Simulation summary

When CsCl-type LuIr is calculated with r2SCAN, the magnetic moment per formula unit is 0.00 μB.

We ran LDA on Mg8Zr2As3Se7 in R3m and found that its magnetic moment per formula unit is 0.00 μB.

When ScSbS3 in Pnma is calculated with HSE06+D3, the magnetic moment per formula unit is 0.00 μB.

When Sr2La2MoO8 in P-1 is calculated with r2SCAN, the magnetic moment per formula unit is 0.00 μB.